First-principles data

orthorhombic Ag3Pd5 (Cmmm, No. 65) | EAM (force field) | volume of the conventional unit cell (16 atoms) 246.9 Å³
cubic AgMgScTl (F-43m, No. 216) | GGA-PBEsol | volume of the conventional unit cell 323.9 Å³ | number of formula units Z 4 | volume per atom 20.25 Å³